Computed values

[r²SCAN+SOC] Ca₅Mg (space group No. 12): conventional cell volume (12 atoms) = 471.5 Å³
[rMS-RPBEl] ScAl4As3Se3 (space group Pmm2): unit cell volume (Z = 1) = 290.2 Å³
[PBEsol] Y2Mo2O7 (space group Fd-3m): volume of the conventional unit cell = 1061 Å³, number of formula units Z = 8
[r2SCAN] BaTiSeS₂ (space group No. 20): unit cell volume (Z = 4) = 488.2 Å³, volume per atom = 24.41 Å³
[r2SCAN] YAuCuSi₂ (space group No. 119): conventional cell volume = 169.5 Å³, number of formula units Z = 2
[HSE06+D3] cubic V₃Si: unit cell volume = 95.76 Å³, number of atoms in the cell = 8, volume per atom = 11.97 Å³
[PBEsol] orthorhombic Ti₃Sn: volume of the conventional unit cell (16 atoms) = 277.3 Å³, volume per atom = 17.33 Å³
[r²SCAN+rVV10] Mg₂Be₁₇ (space group No. 166): unit cell volume (hexagonal axes, 57 atoms) = 530.7 Å³
[r2SCAN] Li2BaBi2 (space group P4/nmm): unit cell volume (Z = 2) = 283.8 Å³
[r²SCAN+rVV10] Au₂MoCO₆ (space group No. 2): unit cell volume (Z = 8) = 1192 Å³
[r²SCAN+rVV10] CaAl₃(NO₂)F₁₂ (space group No. 166): unit-cell volume (hexagonal axes) = 802.0 Å³, number of formula units Z = 3
[r2SCAN] Ca2ZnTe3 (space group Immm): cell volume V = 357.4 Å³, number of atoms in the cell = 12
[LDA] NaTaS₃ (space group No. 221): unit-cell volume = 107.0 Å³, number of formula units Z = 1
[r²SCAN+rVV10] Co₄AlIn₂Ge (space group No. 47): volume of the unit cell = 106.2 Å³, number of formula units Z = 1, volume per atom = 13.27 Å³
[r²SCAN+rVV10] Mn3O4 (space group I41/amd): cell volume V = 307.7 Å³, number of atoms in the cell = 28
[PBEsol] BaCaMg₄Sb₄ (space group No. 67): unit-cell volume = 1144 Å³, number of formula units Z = 4, volume per atom = 28.61 Å³